Simulation summary

Compound	Symmetry	Method	Result
ZrCl3	P63/mcm	DFT-PBE	unit-cell volume 274.9 Å³; number of formula units Z 2
Cu3Au-type PtNi₃	-	MEAM (force field)	unit-cell volume 47.83 Å³; number of formula units Z 1
InScAl2N4	P3m1	SevenNet-l3i5 (machine-learned potential)	unit-cell volume 103.5 Å³; number of formula units Z 1
SrYPd₄C₄	F222, no. 22	MACE-MPA-0 (machine-learned potential)	unit-cell volume 581.4 Å³; number of formula units Z 4
W₂TiSi₂C₅	P3m1, no. 156	DFT-PBEsol	unit-cell volume (Z = 1) 117.8 Å³
MgCu2Ag	P3m1	DFT-r2SCAN	unit-cell volume (12 atoms) 180.7 Å³; volume per atom 15.06 Å³
Li₂ZnI₄	Cmmm, no. 65	DFT-PBEsol	unit-cell volume 398.6 Å³; number of atoms in the cell 14; volume per atom 28.47 Å³
PtCu3	I4/mmm	DFT-r2SCAN	unit-cell volume (Z = 4) 200.6 Å³
Li2ZnSnS4	I-42m	DFT-r2SCAN	unit-cell volume (Z = 2) 338.0 Å³; volume per atom 21.13 Å³
Y2W	I4/mmm	DFT-HSE06	unit-cell volume 159.2 Å³; number of formula units Z 2; volume per atom 26.53 Å³
CaZnN	P4/nmm, no. 129	DFT-r2SCAN	unit-cell volume 93.84 Å³; number of formula units Z 2
BaLaBiH8	C2	MACE-MPA-0 (machine-learned potential)	unit-cell volume (Z = 2) 317.0 Å³; volume per atom 14.41 Å³
DyScS₃	R32, no. 155	r²SCAN+rVV10	unit-cell volume (hexagonal axes) 690.0 Å³; number of atoms in the cell 30
L10 NiZn	-	DFT-r2SCAN	unit-cell volume 23.12 Å³; number of atoms in the cell 2; volume per atom 11.56 Å³
Sc4RhCu2In	R-3m	DFT-r2SCAN	unit-cell volume (hexagonal axes, 24 atoms) 440.2 Å³; volume per atom 18.34 Å³
phenacite-type Ge₃N₄	-	PBE0	unit-cell volume 172.1 Å³; number of formula units Z 2
Hf2MoO6	P-1	r²SCAN+U	unit-cell volume (9 atoms) 100.6 Å³
Ga₁₆Al₁₅Si₂As₃₁	Cm, no. 8	r²SCANh	unit-cell volume (128 atoms) 2898 Å³; volume per atom 22.64 Å³
cubic antiperovskite Ba₃NBi	-	DFT-PBEsol	unit-cell volume (5 atoms) 167.6 Å³
MgCdZn₅O₇	R3m, no. 160	DFT-HSE06	unit-cell volume (hexagonal axes, 42 atoms) 524.1 Å³
LaB₁₂Pb	P4/mmm, no. 123	PET-MAD-S 1.6 (machine-learned potential)	unit-cell volume (14 atoms) 146.2 Å³
CeMg2Si2-type BaPd₂As₂	-	DFT-PBEsol	unit-cell volume (Z = 1) 105.7 Å³
β-GaS	P63/mmc	vdW-DF2	unit-cell volume 198.1 Å³; number of atoms in the cell 8
Ta₂Ni₂AlIn	P4̄m2, no. 115	DFT (LDA)	unit-cell volume 95.80 Å³; number of atoms in the cell 6